Simulation summary

compound	space group	case	lab value	functional	remark	result
pyrochlore Lu2Mn2O7	-	-	-	r2SCAN+U	-	G 126 GPa; Young modulus 317 GPa
monoclinic intermetallic La2RuZn2	C2/m, monoclinic	-	-	r2SCAN meta-GGA	-	density of states at the Fermi energy 0.68 per eV per atom
ilmenite-type lithium niobate	-	missing oxygen atom, at the chemical potential limit most favorable to the defect	-	r2SCAN with HSE06 band edges	further charges may be stable	E_form at the VBM (q = +2) -5.50 eV; E_form at the VBM (q = +1) -1.69 eV; E_form at the VBM (q = 0) 2.25 eV
monoclinic intermetallic Pd3Pt4In2	C2/m, monoclinic	-	-	r2SCAN meta-GGA	-	shortest Pt–Pt distance 2.77 Å; Pd–In nearest-neighbor distance 2.78 Å; Pd–Pt nearest-neighbor distance 2.81 Å; Pt–In nearest-neighbor distance 2.81 Å
Cu2GaAlSe4	Aem2	-	-	DFT (PBEsol)	-	E_f -0.5 eV atom⁻¹
Ta(110)/SrSiO3(11-1) interface	-	-	-	r2SCAN+rVV10	-	minimum distance across the interface d_min 2.04 Å; interfacial dipole shift 1.73 eV
spinel MnRh2O4	-	-	-	HSE06 hybrid DFT	-	theoretical bandgap energy 2.7 eV
tetragonal CuAl3As2Se2	P-4m2, tetragonal	aluminum antisite on the copper site	-	r2SCAN with HSE06 band edges	further charges may be stable	FWHM at 300 K of the luminescence from hole capture by a centre of charge 0 0.39 eV
rhombohedral TiNiGe (titanium nickel germanide)	R3m, rhombohedral	-	-	r2SCAN meta-GGA	-	G 91 GPa; Young modulus 229 GPa
TmV6Sn6	P6/mmm	-	-	r2SCAN meta-GGA	-	G 87.8 GPa; Young modulus 215 GPa; Poisson coefficient 0.22; ρ 8.29 g/cm^3; incompressibility K 130 GPa; universal anisotropy index (5G_V/GR + KV/KR − 6) 0.05
rhombohedral intermetallic Sr4Ag2Ga	R-3m, rhombohedral	-	-	r2SCAN meta-GGA	-	average Bader volume of Sr 24.3 Å³; average Bader volume of Ag 49.4 Å³; average Bader volume of Ga 39.3 Å³
monoclinic bismuth diselenide	C2/m, monoclinic	-	-	r2SCAN+rVV10	-	single-crystal elastic constant C44 7.8 GPa; single-crystal elastic constant C55 15.1 GPa; single-crystal elastic constant C66 8.2 GPa; single-crystal elastic constant C15 10.8 GPa; single-crystal elastic constant C25 2.5 GPa; single-crystal elastic constant C35 7.2 GPa
Ni2Mn3Fe(PO4)6	P1	-	-	r2SCAN+U	-	effective mass of holes in a direction inclined at 6° to [1−1−1] 1.5 mₑ; effective mass of holes in a direction inclined at 5° to [1−11] 5.0 mₑ; effective mass of holes in a direction inclined at 2° to [11−1] 26 mₑ
cubic Zr4Rh4BiSb3 (zirconium rhodium bismuth antimonide)	P-43m, cubic	-	-	vdW-DF3-opt1	-	volume per atom 21 Å³/atom
orthorhombic FeNi2B (iron nickel boride)	Pnma, orthorhombic	-	-	r2SCAN meta-GGA	-	E_f -0.2 eV atom⁻¹
tetragonal CsHI2	I4/mcm, tetragonal	-	-	DFT (PBEsol)	-	E_f -1.0 eV atom⁻¹
cubic molybdenum	Im-3m, cubic	NSP calculation	Mo (bcc, Im-3m): density = 10.21 g/cm³ (293 K), cohesive energy = 157.3 kcal/mol (enthalpy of atomization)	r2SCAN meta-GGA	-	ρ 10.19 g/cm^3; crystal binding energy relative to isolated atoms 5.63 eV atom⁻¹; N(EF) 0.553 per eV per atom
cubic intermetallic MgZrPdCd	F-43m, cubic	-	-	PBEsol+DMFT	-	theoretical bandgap energy 0.0 eV
triclinic HfCd7Sn8Sb8As8	P1, triclinic	-	-	r2SCAN+rVV10	-	E_f -0.1 eV atom⁻¹
tetragonal TlSr2Nb3O10 (thallium strontium niobium oxide)	P4/mmm, tetragonal	-	-	r2SCAN meta-GGA	-	E_f -2.9 eV atom⁻¹
GdYW2Si2C	Cm	-	-	r2SCAN meta-GGA	-	N(EF) with SOC 0.24 per eV per atom
tetragonal BaInGeF	P4/nmm, tetragonal	-	-	r2SCAN+SOC	The undoped crystal's own electrons and holes change the coefficient by 10 μV/K or more up to 10²⁰ per cm³ at 300 K, up to 10²¹ at 600 K and up to 10²¹ at 900 K, and the second set's often at heavier doping and lower temperature too. Those values, of which some even have their sign reversed, hang on the overlap, and on giving electrons and holes the same relaxation time. r2SCAN can close a real gap. HSE06 gives these bands no gap	thermopower S (undoped, a direction, 600 K) 7 μV K⁻¹; thermopower S (undoped, a direction, 900 K) 14 μV K⁻¹
tetragonal Hf4O5N2(101) surface	I4cm, tetragonal	-	-	r2SCAN meta-GGA	-	surface energy γ 1.8 J/m2
monoclinic intermetallic Sc2Mn5	C2, monoclinic	-	-	r2SCAN meta-GGA	-	ρ 5.24 g/cm^3; ΔE vs. competing phases 37 meV per atom; crystal binding energy relative to isolated atoms 3.54 eV atom⁻¹; N(EF) 0.80 per eV per atom
BaHgSe2	Amm2	+2% uniaxial strain along [100], other dimensions held	-	DFT (PBEsol)	-	lowest zone-centre optic mode frequency (negative when imaginary) 25.33 cm⁻¹
CoAlW2O8	P-1	-	-	r2SCAN+U	-	electric field gradient Vzz at Co -9.02 ×10²¹ V/m²; ηQ(Co) 0.82; absolute value of eQV_zz/h at the cobalt nucleus 91.6 MHz; highest nuclear quadrupole resonance frequency of cobalt 18.2 MHz; electric field gradient Vzz at Al -1.52 ×10²¹ V/m²; ηQ(Al) 0.94
hexagonal lanthana	P-3m1, trigonal	pair made of a fluorine dopant on an oxygen site and a missing oxygen atom	-	r2SCAN meta-GGA	-	charge-state transition level (3+/2+) referenced to the VBM 2.77 eV; charge-state transition level (2+/+) referenced to the VBM 3.45 eV; charge-state transition level (+/-) referenced to the VBM 3.98 eV; charge-state transition level (-/2-) referenced to the VBM 4.14 eV
orthorhombic auric oxide	Fdd2, orthorhombic	-	-	r2SCAN meta-GGA	signs depend on the cell's orientation	linear electrooptic coefficient r33 (ionic term) 0.51 pm/V; linear electrooptic coefficient r23 (ionic term) 0.41 pm/V; linear electrooptic coefficient r42 (ionic term) -0.06 pm/V; linear electrooptic coefficient r51 (ionic term) 0.72 pm/V; linear electrooptic coefficient r13 (ionic term) 0.30 pm/V
triclinic ScTi9N9 (scandium titanium nitride)	P-1, triclinic	-	-	r2SCAN+DMFT at 600 K with no U on the anions	-	DMFT optical conductivity integrated up to 0.5 eV, normalized to the band-structure value 100 %; DMFT luminous transmittance of a 10 nm thick metallic film 43 %; DMFT solar absorptance of a flat surface 34.9 %; DMFT absorption coefficient at 5000 nm 35.0 per μm; reflectivity at 5000 nm (DMFT) 88 %; paramagnetic gap from the DMFT optics calculation 0.0 eV
AgRe2O8	P-1	-	-	HSE06 hybrid DFT	-	theoretical direct band gap 2.27 eV; theoretical band-gap energy (incl. SOC) 2.08 eV
monoclinic Ca3Co2O7 (calcium cobalt oxide)	Cc, monoclinic	-	-	HSE06 hybrid DFT	-	theoretical direct band gap 1.34 eV
double perovskite calcium magnesium tungstate	-	conduction electrons	-	r2SCAN+SOC	-	thermopower at 600 K for a doping level of 1e+18 cm⁻³ -745 μV K⁻¹; thermopower at 600 K for a doping level of 1e+19 cm⁻³ -547 μV K⁻¹; thermopower at 600 K for a doping level of 1e+20 cm⁻³ -353 μV K⁻¹; thermopower at 600 K for a doping level of 1e+21 cm⁻³ -182 μV K⁻¹